Computed values

compound; symmetry; method; average volume per atom [Å3/atom]
Fe5Ni4Si3; Imm2; r2SCAN; 11.1